First-principles data

crystal, symmetry, functional, remark, result
YLuSi2O7, C2, DFT-r2SCAN, -, unit-cell volume (22 atoms) 281.9 Å³; volume per atom 12.82 Å³
RbK4CuSb2, R-3m, PBEsol+D4+SOC, -, unit cell volume (hexagonal axes) 830.1 Å³; number of atoms in the cell 24
SrMn2O3, Cmc21, r2SCAN+U, -, cell volume 368.4 Å³; number of atoms in the cell 24
La4Ni3Zn, Pmm2, DFT-r2SCAN, -, volume of the unit cell 191.8 Å³; number of atoms in the cell 8
CoPtPd2, Pmmm, DFT-r2SCAN, -, unit cell volume (4 atoms) 57.01 Å³
SnGe4S4Se, R3m, DFT (LDA), -, unit cell volume (hexagonal axes) 604.9 Å³; number of formula units Z 3
Ga5SbSe4Te5, Cm, MACE-MPA-0 (machine-learned potential), doubtful: it relaxed to a cell whose proportions differ from the given one's by over 8%, unit cell volume (30 atoms) 904.5 Å³
AgCu4, I4/mmm, DFT-r2SCAN, -, conventional cell volume (Z = 2) 126.5 Å³